r²SCAN with spin–orbit coupling predicts that ZrMnP in P-62m has a μ_orb of Zr (spins ∥ b) of -0.002 μB and a Zr orbital moment for magnetization along the c axis of -0.004 μB. r²SCAN with spin–orbit coupling gives Zr3Co2PtAl3 in P-62m a m_orb(Co) for M ∥ a of 0.046 μB. r²SCAN with spin–orbit coupling gives Nb4FeGe in P4/mcc a Nb orbital moment for magnetization along the c axis of -0.004 μB, a Fe orbital moment for magnetization along the c axis of 0.061 μB, a μ_orb of Nb (spins ∥ b) of 0.000 μB and a μ_orb of Fe (spins ∥ b) of 0.043 μB. r²SCAN with spin–orbit coupling gives HfCo4Ag in F-43m a m_orb(Hf) for M ∥ a of -0.027 μB, a m_orb(Co) for M ∥ a of 0.093 μB and a m_orb(Ag) for M ∥ a of 0.003 μB. r²SCAN with spin–orbit coupling predicts that WNi4Pt in F-43m has a m_orb(W) for M ∥ a of 0.015 μB and a m_orb(Ni) for M ∥ a of 0.017 μB.